| crystal | space group | theory | result |
|---|---|---|---|
| SnGeTe2 | Pm | revPBE | unit cell volume 128.6 Å³; number of formula units Z 1 |
| TaSnSe4 | P2/m | PBE+D3(BJ) | unit cell volume 145.2 Å³; number of formula units Z 1 |
| Cu2ZnSnO4 | P-3m1 | PBEsol | unit cell volume (Z = 1) 104.5 Å³ |
| Mo6CoAl | Pm-3 | EAM (force field) | unit cell volume 127.2 Å³; number of formula units Z 1; volume per atom 15.91 Å³ |
| TiTaW2 | F-43m | EAM (force field) | unit cell volume (Z = 4) 269.0 Å³ |
| CdNb2O6 | C2/m | MACE-MPA-0 (machine-learned potential) | unit cell volume (Z = 2) 251.9 Å³; volume per atom 14.00 Å³ |
| YSc2GaN4 | Cmmm | PET-OMat-S (machine-learned potential) | unit cell volume 191.3 Å³; number of atoms in the cell 16 |
| CdGe2SiTe5 | P3m1 | rev-vdW-DF2 | unit cell volume 243.6 Å³; number of atoms in the cell 9 |
| Ca2MgAl3 | R-3m | r2SCAN | unit cell volume (hexagonal axes) 407.3 Å³; number of atoms in the cell 18 |
| MgCu2SnTe4 | P-42m | PBEsol | unit cell volume (8 atoms) 234.4 Å³ |
| CrGa4 | Im-3m | LDA | unit cell volume (Z = 2) 169.0 Å³ |
| RuO2 | P4_2/mnm | WC | unit cell volume (6 atoms) 62.25 Å³ |